Computed values

| Formula | Space group | Functional | Result |
|---|---|---|---|
| TiZnBi | No. 139 | r2SCAN+D3(BJ)+SOC | cell volume V (12 atoms) 238.4 Å³ |
| C14 TiZn₂ | No. 194 | PBEsol | cell volume V 173.2 Å³; number of atoms in the cell 12 |
| Ti₃Cu₂AgAl₉ | No. 146 | MACE-MPA-0 (machine-learned potential) | cell volume V (hexagonal axes) 764.9 Å³; number of atoms in the cell 45; volume per atom 17.00 Å³ |
| In2GaAlO6 | P-6m2 | revPBE+D3(BJ) | cell volume V (10 atoms) 114.9 Å³ |